Task: estimate the PBE result for LiBC (P63/mmc).
Answer: cell volume 45.96 Å³ and number of atoms in the cell 6

Task: estimate the r2SCAN result for Heusler Co₂TiGe.
Answer: cell volume (16 atoms) 195.5 Å³ and volume per atom 12.22 Å³

Q: What does r2SCAN give for LaPd (Pnma)?
A: The cell volume is 204.3 Å³ and the number of formula units Z is 4.

Task: estimate the r2SCAN result for NaMgSiTeSe₂ (C2/m).
Answer: cell volume 608.6 Å³ and number of formula units Z 4

Q: What does r2SCAN+D3(BJ) give for Ca₆MgCd₃In₂ (I4mm)?
A: The cell volume (24 atoms) is 664.7 Å³.

Task: estimate the r2SCAN result for NaYF4 (P-6).
Answer: cell volume 216.2 Å³, number of atoms in the cell 18 and volume per atom 12.01 Å³

Task: estimate the r2SCAN result for Co5Ni2Pt5 (P-1).
Answer: cell volume (12 atoms) 155.2 Å³

Q: What does HSE06 give for Ti₅Ru₄Al (P4/mmm)?
A: The cell volume (10 atoms) is 145.3 Å³ and the volume per atom is 14.53 Å³.

Q: What does PBEsol give for kesterite-type CZGeS?
A: The cell volume (Z = 2) is 290.8 Å³.

Q: What does PBE+D3(BJ) give for AuGaO₂ (P3m1)?
A: The cell volume (4 atoms) is 54.06 Å³.

Q: What does PET-OMat-S (machine-learned potential) give for PtNi₈ (I4/mmm)?
A: The cell volume is 204.9 Å³ and the number of atoms in the cell is 18.

Q: What does PBEsol give for Ni₂PtF₈ (C2/m) (remark: not the ground state)?
A: The cell volume is 255.8 Å³ and the number of atoms in the cell is 22.